DFT results

## Sc2PdAl8 (P4/mmm)
r²SCAN results
plasma energy ħω_p: 4.9 eV
vF,rms: 0.74 ×10⁶ m/s
electronic density of states N(EF) for both spin directions: 0.29 per eV per atom
dimensionless electron–phonon coupling (EPC) strength λ: 0.25
transport electron-phonon coupling constant: 0.26
median phonon energy weighted by α_tr²F(ω)/ω: 27 meV